* BaRh3Sn2 (space group #191): AM05 cell volume (6 atoms) 122.8 Å³
* BaLaMnF7 (space group #4): r2SCAN+U cell volume (20 atoms) 294.6 Å³
* NiCu2Ru6 (space group Immm): GGA-PBEsol volume of the unit cell 227.7 Å³, number of formula units Z 2, volume per atom 12.65 Å³
* La2Cu4AuGa3 (space group #115): r²SCAN cell volume (Z = 1) 186.5 Å³
* MnAl2GeO6 (space group #146): r2SCAN+U cell volume (hexagonal axes, 30 atoms) 280.8 Å³
* CuBeCr4Se8 (space group F-43m): r²SCAN unit-cell volume 1098 Å³, number of formula units Z 4
* Fe6CoNi5Pt2 (space group #38): SevenNet-0 (machine-learned potential) conventional cell volume 327.9 Å³, number of formula units Z 2
* Ca2Ga2Al2Se3S5 (space group #1): r2SCAN+rVV10 unit cell volume 332.1 Å³, number of atoms in the cell 14
* baddeleyite (ZrO2): rigid-ion Morse (force field) unit-cell volume 141.5 Å³, number of formula units Z 4
* MgZnSe2 (space group R3m): GGA-PBEsol cell volume V (hexagonal axes) 290.4 Å³, number of atoms in the cell 12, volume per atom 24.20 Å³
* Sc2TiSiO7 (space group #8): MACE-MPA-0 (machine-learned potential) unit cell volume (Z = 2) 278.4 Å³, volume per atom 12.66 Å³
* CuSn2ZnO4 (space group P4/nmm): rVV10 cell volume (Z = 2) 247.1 Å³
* TmCo3Ag2 (space group #191): GGA-PBEsol volume of the conventional unit cell (Z = 1) 93.31 Å³
* NaY2OsO6 (space group #14): r²SCAN cell volume V 245.4 Å³, number of atoms in the cell 20, volume per atom 12.27 Å³
* NaLiS (space group #44): PET-OMat-S (machine-learned potential) unit cell volume (6 atoms) 119.2 Å³, volume per atom 19.86 Å³
* Cu3LaAs2 (space group P-3m1): PET-MAD-S 1.6 (machine-learned potential) unit-cell volume 104.4 Å³, number of formula units Z 1, volume per atom 17.40 Å³
* zinc-blende SiGe: r²SCAN cell volume 171.8 Å³, number of formula units Z 4
* Ge2As2Te5 (space group #164): rev-vdW-DF2 volume of the unit cell 247.9 Å³, number of formula units Z 1
* Rb7Na4Ce4CuF24 (space group #1): r2SCAN+U volume of the unit cell 732.4 Å³, number of formula units Z 1
* La7Mo7O30 (space group #2): r2SCAN+U volume of the conventional unit cell (Z = 1) 578.6 Å³
* ZrIn3 (space group #139): r²SCAN volume of the conventional unit cell (8 atoms) 179.0 Å³
* tetragonal Mn2RhSn: r2SCAN+rVV10 cell volume (Z = 2) 123.8 Å³
* anatase-type SnO2: DFT-LDA cell volume V (12 atoms) 161.6 Å³
* HfTi2N3 (space group #139): GGA-PBE unit cell volume (12 atoms) 125.4 Å³
* Co3Ni2 (space group #123): BEEF-vdW volume of the unit cell (Z = 2) 110.2 Å³
* Hg3S2Se (space group #5): PET-OMat-S+D3(BJ) (machine-learned potential) cell volume (Z = 2) 293.8 Å³
* Na2In2GeS6 (space group Cc): r2SCAN0 volume of the conventional unit cell 1122 Å³, number of formula units Z 4, volume per atom 25.50 Å³
* B4P2AsSb (space group #160): GFN1-xTB (tight binding) volume of the unit cell (hexagonal axes) 320.5 Å³, number of formula units Z 3
* olivine-type Mn2GeSe4: r2SCAN+rVV10 conventional cell volume (28 atoms) 645.1 Å³
* AgIn3 (space group #123): GGA-PBEsol unit cell volume 90.16 Å³, number of atoms in the cell 4
* W7N (space group #12): r²SCAN unit cell volume 464.0 Å³, number of formula units Z 4, volume per atom 14.50 Å³
* CaPbRu2O6 (space group #121): GGA-PBE unit-cell volume (20 atoms) 243.4 Å³